DFT results

With DFT-r2SCAN, we obtain for ferroelectric LN (R3c) a conventional cell volume (hexagonal axes) of 317.4 Å³ and a number of formula units Z of 6.
With DFT-r2SCAN, we obtain for NiMnSe3 (R-3) a cell volume (hexagonal axes) of 569.7 Å³ and a number of formula units Z of 6.
With DFT-PBEsol, we obtain for MgCd4ZnO6 (magnesium cadmium zinc oxide) (Pm) a cell volume (12 atoms) of 214.1 Å³.
Calculations on PbZnSeTe (R3m) with DFT-PBE yield a cell volume V (hexagonal axes) of 405.6 Å³ and a number of atoms in the cell of 12.